La2FeSnO6 (R-3) was studied in DFT (PBEsol) (remark: not the ground state), where its volume of the unit cell (hexagonal axes, Z = 3) equals 384.9 Å³.
Within PET-OMat-S+D3(BJ) (machine-learned potential), Hf2Cl4IBr3 (P1) is found to have a volume of the unit cell of 314.1 Å³ and a number of formula units Z of 1.
Within r2SCAN meta-GGA, SrSn(PO4)2 (C2/c) is found to have a volume of the unit cell (48 atoms) of 641.3 Å³.
Within HSE06 hybrid DFT, lithium cyanide (P63mc) is found to have a volume of the unit cell (6 atoms) of 86.40 Å³ and a volume per atom of 14.40 Å³.
Within r2SCAN meta-GGA, Cu8Sn3 (C2/m) is found to have a volume of the unit cell (Z = 2) of 317.4 Å³ and a volume per atom of 14.43 Å³.
Hg2SnBr8 (C2/m) was studied in r2SCAN+rVV10, where its volume of the unit cell (Z = 2) equals 722.7 Å³.
La2RuAlO6 (I4/m) was studied in DFT (PBEsol), where its volume of the unit cell equals 228.7 Å³ and its number of formula units Z equals 2.
CaCrTeO6 (P-31c) was studied in r2SCAN+rVV10, where its volume of the unit cell (18 atoms) equals 222.7 Å³ and its volume per atom equals 12.37 Å³.
Ge7Si5 (P31m) was studied in r2SCAN+rVV10, where its volume of the unit cell (Z = 1) equals 256.4 Å³ and its volume per atom equals 21.37 Å³.
Within HISS, Na2FeBr4 (Cmmm) is found to have a volume of the unit cell of 402.6 Å³ and a number of formula units Z of 2.
Within r2SCAN meta-GGA, Ca2Mg(CO3)3 (P-3c1) is found to have a volume of the unit cell (30 atoms) of 334.5 Å³ and a volume per atom of 11.15 Å³.
Within HSE06 hybrid DFT, Ta5W (Cmmm) is found to have a volume of the unit cell (12 atoms) of 212.2 Å³.
Within r2SCAN+rVV10, ZrGeTe4 (Cmc21) is found to have a volume of the unit cell (Z = 4) of 721.2 Å³.
Within r2SCAN meta-GGA, Nb7B2 (Pmc21) is found to have a volume of the unit cell (Z = 8) of 1085 Å³.
Within r2SCAN+rVV10, Cs2Sn4Se9 (C2) is found to have a volume of the unit cell of 984.0 Å³, a number of formula units Z of 2 and a volume per atom of 32.80 Å³.
Within r2SCAN+rVV10, CuAlI4 (P-43m) is found to have a volume of the unit cell (6 atoms) of 212.1 Å³.
Within DFT (PBEsol), InAl2P3 (P3m1) is found to have a volume of the unit cell (Z = 1) of 132.1 Å³.
Th2C (Fd-3m) was studied in r2SCAN meta-GGA, where its volume of the unit cell (48 atoms) equals 1200 Å³.
CuSiBiS (R3m) was studied in HSE06 hybrid DFT, where its volume of the unit cell (hexagonal axes) equals 281.8 Å³ and its number of atoms in the cell equals 12.
Within DFT (PBEsol), BaReO3 (P63/mmc) is found to have a volume of the unit cell of 148.9 Å³ and a number of atoms in the cell of 10.
Within r2SCAN+D4, GeSiAs2 (P3m1) is found to have a volume of the unit cell of 94.52 Å³ and a number of formula units Z of 1.
Within r2SCAN meta-GGA, Fe5B2 (C2/c) is found to have a volume of the unit cell of 273.6 Å³ and a number of atoms in the cell of 28.
Within GFN1-xTB (tight binding), Al12P9Sb2As (Cm) is found to have a volume of the unit cell (48 atoms) of 1054 Å³.
Pt (Fm-3m) was studied in PW91, where its volume of the unit cell (4 atoms) equals 62.80 Å³.